First-principles data

We ran DFT (r2SCAN) on CoFeP2 [P2_1/c] and found that its ρ is 6.57 g/cm³, its decomposition energy (negative if stable) is 4 meV per atom, its atomisation energy per atom is 4.51 eV per atom and its density of states at the Fermi level is 0.24 per eV per atom.